Formula, Space group, Theory, Result
Pt6MnMg, P4/mmm, r²SCAN, interband imaginary permittivity ε″ at 3 eV 13; interband imaginary permittivity ε″ at 5 eV 4.8
Zr4Sc5N10, C2/m, r²SCAN, interband imaginary permittivity ε″ at 3 eV 6.9; interband imaginary permittivity ε″ at 5 eV 6.2
CuPdIrMg3Y3, P-6, r²SCAN, interband imaginary permittivity ε″ at 0.5 eV 93; interband imaginary permittivity ε″ at 0.75 eV 60; interband imaginary permittivity ε″ at 1 eV 42; interband imaginary permittivity ε″ at 1.25 eV 25; interband imaginary permittivity ε″ at 1.5 eV 21; interband imaginary permittivity ε″ at 2 eV 17
Sc4Ru2PtIn, R-3m, r²SCAN, interband imaginary permittivity ε″ at 3 eV 13; interband imaginary permittivity ε″ at 5 eV 10